Computed values

intermetallic CaZn<sub>2</sub>Al (Cmcm, orthorhombic)
functional: r2SCAN meta-GGA
magnitude of the Zn quadrupole coupling constant: 6.23 MHz
highest NQR transition frequency for Zn: 1.86 MHz
Al-site V<sub>zz</sub>: 1.10 ×10²¹ V/m²
electric field gradient asymmetry η at the aluminum nucleus: 0.48
magnitude of the Al quadrupole coupling constant: 3.90 MHz
highest NQR transition frequency for Al: 1.12 MHz

alpha-quartz SiO2 (P3221), P on Si's site next to a vacancy of O
functional: r2SCAN meta-GGA
remark: the host may rearrange around P_Si–v_O(+2)
charge-state transition level (2+/+) referenced to the VBM: 0.45 eV

V<sub>4</sub>Mo<sub>2</sub>Al<sub>3</sub>C<sub>3</sub> (vanadium molybdenum aluminum carbide) (C2/c, monoclinic)
functional: r2SCAN meta-GGA
optical dielectric constant (real part, 633 nm): 5.3
imaginary part of the dielectric function at 633 nm: 15

intermetallic Ca<sub>3</sub>Pd<sub>2</sub>Sn<sub>4</sub> (C2/m, monoclinic)
functional: r2SCAN meta-GGA
computed bandgap energy: 0.0 eV